Calculated properties

compound	symmetry	case	functional	remark	result
cubic Cs3 S3 Sb1 (210)	P2$_{1}$3	terminated by Cs over 2 S, from the bulk band edges	r2SCAN+rVV10	-	surface electron affinity χ 1.13 eV
trigonal germanium dioxide (10-10)/cubic zinc gallate (111) heterojunction	-	-	r2SCAN+rVV10 with HSE06 band edges	-	ΔE$_{v}$ (film relative to the substrate) -1.37 eV; ΔE$_{c}$ (film relative to the substrate) -0.35 eV
tetragonal Ge1 Mg1 N2	I-42d	-	r2SCAN+D3(BJ)-ATM	-	lowest optical-branch frequency at the BZ center (negative for an imaginary mode) 259.0 cm-1; ⟨ε$_{∞}$⟩ 4.707; zero-frequency electronic refractive index (directional average) 2.170; optical anisotropy Δn (n$_{e}$ − n$_{o}$) 0.080
orthorhombic Ag1 C6 F5	Cmcm	hole transport	HSE06 + SOC	-	S (900 K, doping 1e+18 cm⁻³) 667 μV K⁻¹; S (900 K, doping 1e+19 cm⁻³) 469 μV K⁻¹; S (900 K, doping 1e+20 cm⁻³) 272 μV K⁻¹; S (900 K, doping 1e+21 cm⁻³) 87 μV K⁻¹
trigonal titanium disulfide (0001) deposited on tetragonal NaMgAs(001)	-	-	r2SCAN+rVV10	-	W$_{sep}$ 0.648 J/m²; shortest film–substrate distance 2.81 angstrom; potential step due to the interface dipole 2.85 eV
CuV3O8	P-1	-	Boltzmann equation in r2SCAN	without scattering by spins	max/min LTC anisotropy at 300 K (DFT-r2SCAN + BTE) 2.07; lattice contribution to the thermal conductivity along the least conducting axis at 300 K, calculated by solving the BTE with the r²SCAN functional 4.16 W/m-K; orientationally averaged κ$_{lat}$ at 300 K from r2SCAN 6.95 W/m-K
CsFeAl2F9	C2/c	temperature: 300	Boltzmann equation in r2SCAN	-	r2SCAN average phonon linewidth-to-frequency ratio at 300 K 3.0 %; relative coherence contribution to the lattice thermal conductivity at 300 K (BTE, r2SCAN) 29.39 %
monoclinic ordered Zr$_{0.5}$Ti$_{0.5}$O$_{2}$	P2/c	$\mathrm{Zr_{i}}$	r2SCAN with HSE06 band edges	further charges may be stable	unpaired-spin count for q = +4 0.00; unpaired-spin count for q = +2 0.00; unpaired-spin count for q = +1 1; unpaired-spin count for q = 0 0.00
orthorhombic B3 C4 Sc4	Cmmm	-	r2SCAN meta-GGA	-	mean Bader charge on scandium atoms 1.76 e; mean Bader charge on boron atoms 0.79 e; mean Bader charge on carbon atoms -2.35 e
rhombohedral sodium vanadium telluride Na$_{3}$VTe$_{4}$	R3m	under 3 GPa	DFT-LDA	-	calculated E$_{g}$ 0.00 eV
Zr5Sb4	P63/mcm	-	r2SCAN meta-GGA	-	formation enthalpy -0.78 eV/atom
tetragonal calcium iridium antimonide CaIrSb$_{2}$	P4/nmm	-	r2SCAN meta-GGA	-	D(E$_{F}$) with spin-orbit interaction 0.40 per eV per atom